Simulation summary

Within r²SCAN, BaLa2VN4 in Cmcm is found to have a bare plasma frequency ωpl of 2.38 eV, a Fermi-surface rms average of vF of 3.14 ×10⁵ m/s, a ρ·λ of 28.6 ×10⁻¹⁶ Ω m², a min. plasma freq. of 1.99 eV, a ħω_p (max) of 2.92 eV and a product of bulk resistivity and mean free path (ρ0λ) along the optimal axis of 18.5 ×10⁻¹⁶ Ω m². Within r²SCAN, Sr2Pt3CuSi4 in P-4m2 is found to have a bare plasma frequency ωpl of 4.69 eV, a Fermi-surface rms average of vF of 6.08 ×10⁵ m/s, a ρ·λ of 14.2 ×10⁻¹⁶ Ω m², a min. plasma freq. of 3.07 eV, a ħω_p (max) of 5.31 eV and a product of bulk resistivity and mean free path (ρ0λ) along the optimal axis of 11.0 ×10⁻¹⁶ Ω m².